r2SCAN+rVV10 with HSE06 band edges predicts that I41/a ZrGeO4(001) on Pnna GeAsSe(001) has a valence-band edge of the film above that of the substrate of -2.05 eV and a conduction-band edge of the film above that of the substrate of 1.50 eV.

rMS-RPBEl gives the (112̄0) surface of RaSb₂O₆ [P3̄1m] (8.0 Å thin film) a computed lowest direct bandgap of 2.694 eV.